DFT results

[r²SCAN+rVV10] trigonal La3Pt2NiIn3 (space group No. 157), neutral Ni interstitial, relative to the pure elements, supercell of 27 atoms: formation energy E_f = 1.25 eV
[PBEsol] orthorhombic NbMo11Al4 (space group No. 38), neutral Mo vacancy (site 5 of 6), relative to the pure elements, supercell of 32 atoms: formation energy E_f = 3.85 eV